Al3N2P (Cmc21)
functional: HSE06
ρ: 2.994 g cm⁻³
mean nearest-neighbour (NN) spacing: 1.979 Å
lattice parameter a: 10.12 Å
b lattice parameter: 5.753 Å
c-axis lattice parameter: 5.332 Å
average Al-site bond length (first coordination sphere): 1.914 Å

AlSnN (Pmn21)
functional: r2SCAN+rVV10
ρ: 5.64 g cm⁻³
cohesive energy per atom: 4.94 eV per atom
DOS(EF): 0.177 per eV per atom

Sn2CuO3 (Pm)
functional: r2SCAN+rVV10
ρ: 7.22 g cm⁻³
E_compound − E_competing phases: 62 meV/atom
cohesive energy per atom: 4.67 eV per atom
DOS(EF): 0.09 per eV per atom

UCo2N2 (P21/c)
functional: r²SCAN
ρ: 10.93 g cm⁻³
E_compound − E_competing phases: 58 meV/atom
cohesive energy per atom: 5.78 eV per atom
DOS(EF): 0.53 per eV per atom

Hf2PdO5 (P2/m)
functional: r²SCAN
ρ: 8.95 g cm⁻³
E_compound − E_competing phases: 142 meV/atom
cohesive energy per atom: 6.73 eV per atom

InPtCe (P-62m)
functional: r²SCAN
ρ: 10.8 g cm⁻³

SnCuW2 (Pm)
functional: r²SCAN
ρ: 11.88 g cm⁻³
E_compound − E_competing phases: 80 meV/atom
cohesive energy per atom: 5.69 eV per atom
DOS(EF): 0.31 per eV per atom

Hg3Cs2C22 (Cmmm)
functional: r²SCAN
ρ: 4.92 g cm⁻³
E_compound − E_competing phases: 30 meV/atom
cohesive energy per atom: 6.34 eV per atom
DOS(EF): 0.20 per eV per atom

RhSr6Sb2 (P-62m)
functional: r2SCAN+rVV10
ρ: 4.64 g cm⁻³

GaZnAgTe3 (C2221)
functional: r2SCAN+rVV10
ρ: 5.89 g cm⁻³
E_compound − E_competing phases: 8 meV/atom
cohesive energy per atom: 2.94 eV per atom

manganese monogermanide (MnGe) (Pm-3m)
functional: r²SCAN
ρ: 6.512 g cm⁻³
mean nearest-neighbour (NN) spacing: 2.764 Å
lattice parameter a: 3.192 Å
mean Ge-site bond distance (CN = 8): 2.764 Å

HfSrAs2 (R-3m)
functional: r²SCAN
ρ: 7.01 g cm⁻³
E_compound − E_competing phases: -107 meV/atom
cohesive energy per atom: 4.80 eV per atom
DOS(EF): 0.10 per eV per atom